barium silver niobium oxide Ba3AgNb2O9 (#12) / HSE06 / sizes of the largest moments within atomic spheres (Ag): 0.54 μB / sizes of the largest moments within atomic spheres (O): 0.10 μB
hexagonal YGaO3 (11-20) (#185) / r2SCAN / surface ionization energy: 6.1 eV
cadmium zinc sulfide CdZnS2 (#160), +1.5% shear deformation between [0001] and [11-20] / r2SCAN / energy relative to the unstrained cell: 0.294 meV/atom / shear stress: 0.281 GPa
Rb2TlScF6 (R-3) / r2SCAN / energy above hull: 17 meV/atom / cohesive energy: 4.60 eV/atom / density: 4.60 g/cm³ / formation energy with spin-orbit coupling: -3.298 eV/atom